Computed values

Zr$_{7}$WN$_{8}$ (space group Fm$\bar{3}$m), (1 0 0) slab by the study of adsorption in HSE06 (starting from r2SCAN's structures) => E$_{ad}$ of H using HSE06 -0.99 eV
Y11Mg9Ni4 (space group Cmmm) by r2SCAN, quasi-harmonic to first order => average linear CTE at room temperature (r2SCAN) 13.49 ppm/°C, average linear thermal expansion coefficient from 300 to 1000 K calculated with r2SCAN 14.2 ppm/°C, mode-averaged Grüneisen parameter at room temperature calculated with the r²SCAN functional 1.23, isochoric temperature derivative of pressure at room temperature from r2SCAN 2.02 MPa/K
YMgTl (space group P$\bar{6}$2m) by DFT (r2SCAN) => interband ε$_{2}$ at 0.5 eV 21, interband ε$_{2}$ at 0.75 eV 26, interband ε$_{2}$ at 1 eV 40, interband ε$_{2}$ at 1.25 eV 39, interband ε$_{2}$ at 1.5 eV 33, interband ε$_{2}$ at 2 eV 28
TlCaUBr$_{6}$ (space group P$\bar{3}$1c) by r2SCAN+U => density of states effective mass for electrons 2.8 m₀, effective DOS N$_{c}$ (T = 300 K) 1.2e+20 per cm³, separation between the lowest conduction band and the next one of the same spin 0.00 eV, spin splitting between the conduction band edges 0.36 eV, valence-band density-of-states effective mass 27 m₀, valence band effective density of states N$_{v}$ at room temperature 3.5e+21 per cm³
cubic K$_{2}$Se (111)/monoclinic Y$_{2}$Si$_{2}$O$_{7}$ (010) heterostructure by r2SCAN+rVV10 with HSE06 band edges => ΔE$_{v}$ (K$_{2}$Se relative to Y$_{2}$Si$_{2}$O$_{7}$) 2.03 eV, ΔE$_{c}$ (K$_{2}$Se relative to Y$_{2}$Si$_{2}$O$_{7}$) -1.63 eV
HfY on amorphous Al2O3 by DFT (r2SCAN) (remark: a learned potential made the glass; this method failed a lab check: effective work function on HfO₂) => Φ$_{m}$,eff 3.419 eV
Sr$_{2}$ZnCuAs$_{2}$ (space group P$\bar{6}$m2) by WC => volume per atom 23 Å3/atom
Mg$_{3}$(SO$_{4}$)$_{2}$(OH)$_{2}$ (space group P4$_{3}$2$_{1}$2) by DFT (r2SCAN) => absolute value of eQV_zz/h at the sulfur nucleus 2.50 MHz, highest-frequency S NQR line 1.39 MHz
Mo-terminated Mo$_{3}$Si (001)/K (110) interface by r2SCAN+rVV10 => interfacial cleavage energy 1.02 J/m2, work of adhesion (limited to the metal's work of cohesion) 0.26 J/m2, wetting angle 0 degrees, vertical distance across the interface 2.35 Å
Cs$_{3}$BiO$_{3}$ (space group P2$_{1}$3), (1 1 0) slab by DFT (r2SCAN) => surface energy 0.2 J/m2
Rb$_{4}$NaPa$_{3}$Te$_{8}$ (space group R$\bar{3}$m) by r2SCAN+rVV10 => ΔE$_{hull}$ 22 meV atom⁻¹, cohesive energy of the solid 4.02 eV per atom, mass per unit volume 5.64 g/cm3, formation energy with SOC -1.195 eV per atom
AgMgF$_{3}$ (space group R$\bar{3}$) by DFT (r2SCAN) => electron effective mass 0.58 m₀